Compound  Method  Remark  Result
Ag (111) on a B-terminated CuAl2-structured Mo2B (001) substrate  r2SCAN+rVV10  -  work of separation 2.53 J/m²; work of adhesion (at most twice the metal's surface energy) 2.48 J/m²; contact angle 0 degrees; spacing 1.80 Å
P63/mmc Ti(10-10) on P213 RuSi(100)  r2SCAN+rVV10  this method failed a lab check: work of separation  work of separation 4.58 J/m²